monoclinic Cl3NaSn (space group Pm, #6) by LDA => unit cell volume 150.4 Å³, number of atoms in the cell 5
orthorhombic AgAlZn (space group Pnma, #62) by r2SCAN => unit cell volume (Z = 4) 188.0 Å³
hexagonal BO3PSr3 (space group P63/mmc, #194) by PBE => unit cell volume (Z = 2) 310.7 Å³
tetragonal AlCuNi2 (space group I-4m2, #119) by LDA => unit cell volume 87.18 Å³, number of formula units Z 2
Sc4AlGaN2 (space group P-6m2) by PBEsol => unit cell volume (8 atoms) 124.9 Å³
orthorhombic CuNi4Se5 (space group Pmma, #51) by r2SCAN+rVV10 => unit cell volume (40 atoms) 664.8 Å³, volume per atom 16.62 Å³
cubic Ba4Bi3 (space group I-43d, #220) by vdW-DF-C09 => unit cell volume (Z = 4) 1151 Å³, volume per atom 41.11 Å³
cubic LiPtZn2 (space group Fm-3m, #225) by r2SCAN => unit cell volume 220.7 Å³, number of formula units Z 4